Calculated properties

When Cs2 Se4 Ti1 (C2/m) is calculated with HSE06, the theoretical smallest direct gap is 2.53 eV and the bandgap calculated with spin–orbit coupling (SOC) is 2.48 eV. When ordered NaMg₀.₅Zn₀.₅Bi (Ibam) is calculated with r²SCAN+rVV10, the theoretical smallest direct gap is 0.45 eV and the bandgap calculated with spin–orbit coupling (SOC) is 0.00 eV. When F1 K1 O6 Te3 (R3̄) is calculated with HSE06, the theoretical smallest direct gap is 4.47 eV. We ran HSE06 on alpha-hafnium oxide phosphate and found that its theoretical smallest direct gap is 6.96 eV, its bandgap calculated with spin–orbit coupling (SOC) is 6.76 eV and its theoretical smallest same-k valence-to-conduction gap with SOC is 6.95 eV. We ran PBEsol on TaCl3 (C2/m) and found that its theoretical smallest direct gap is 0.30 eV. When As2 Cu1 Fe2 H2 O10 (P1̄) is calculated with r²SCAN+U, the theoretical smallest direct gap is 1.98 eV. We ran HSE06 on Ag1 At2 Tl1 (I4/mcm) and found that its theoretical smallest direct gap is 1.59 eV, its bandgap calculated with spin–orbit coupling (SOC) is 1.03 eV and its theoretical smallest same-k valence-to-conduction gap with SOC is 1.03 eV. We ran r2SCAN on PbCm₂Si₂S₈ (Cc) and found that its theoretical smallest direct gap is 2.65 eV. When LaCmO₂Br₂ (P4mm) is calculated with HSE06, the theoretical smallest direct gap is 5.32 eV and the bandgap calculated with spin–orbit coupling (SOC) is 4.76 eV. When Be1 Ge1 Sb2 (I4̄2d) is calculated with r²SCAN+rVV10, the theoretical smallest direct gap is 0.58 eV. When Ba1 Mo1 O6 Se1 (P2₁/c) is calculated with r2SCAN, the theoretical smallest direct gap is 3.55 eV. When cadmium orthosilicate (Fddd) is calculated with revPBE+D3, the theoretical smallest direct gap is 1.76 eV. We ran HSE06 on F1 O2 Sb1 Sr1 (P2₁/m) and found that its theoretical smallest direct gap is 4.15 eV, its bandgap calculated with spin–orbit coupling (SOC) is 3.95 eV and its theoretical smallest same-k valence-to-conduction gap with SOC is 4.14 eV. When C₁₀H₈N₄O₆V (P2₁) is calculated with HSE06, the theoretical smallest direct gap is 3.33 eV. When O6 Ta1 Yb3 (C2/m) is calculated with HSE06, the theoretical smallest direct gap is 0.96 eV. When Sr2HfS4 (P21/c) is calculated with HSE06, the theoretical smallest direct gap is 2.42 eV.